First-principles data

We ran r2SCAN on Fe2CoIr5 (I4/mmm) and found that its maximum spin moment within an atomic sphere is 3.15 Bohr magnetons.
We ran r²SCAN+U on MnTi2SbO8 (Cmmm) and found that its maximum spin moment within an atomic sphere is 3.36 Bohr magnetons.
We ran r2SCAN on O3-sodium titanium disulfide and found that its maximum spin moment within an atomic sphere is 0.77 Bohr magnetons.
We ran r²SCAN+rVV10 on Li3Y3USe8 (R-3m) and found that its maximum spin moment within an atomic sphere is 1.98 Bohr magnetons, its mean spin-splitting energy over the uppermost 1 eV of the occupied bands is 0.021 eV, its average spin splitting within 1 eV above the conduction band minimum is 0.015 eV and its min E(other magnetic orders) − min E(altermagnetic orders) is -1.0 meV per magnetic atom.
When MgV2Ir3 (P4/mmm) is calculated with r2SCAN, the maximum spin moment within an atomic sphere is 0.81 Bohr magnetons.
We ran r²SCAN+U on CaLaMnMoO6 (Pc) and found that its maximum spin moment within an atomic sphere is 4.12 Bohr magnetons and its min E(other magnetic orders) − min E(altermagnetic orders) is -5.2 meV per magnetic atom.
We ran r2SCAN on Mn(BH4)2 (P-4n2) and found that its maximum spin moment within an atomic sphere is 4.00 Bohr magnetons, its mean spin-splitting energy over the uppermost 1 eV of the occupied bands is 0.007 eV, its average spin splitting within 1 eV above the conduction band minimum is 0.006 eV and its min E(other magnetic orders) − min E(altermagnetic orders) is 1.2 meV per magnetic atom.
We ran r2SCAN on Hf4Co2Ga5 (P2/m) and found that its maximum spin moment within an atomic sphere is 0.84 Bohr magnetons.